We ran r²SCAN on the Ti 2p core level of Sc3TiO6 (space group P-1) (reference: titanium, in space group 194) and found that its initial-state core-level shift is 1.04 eV.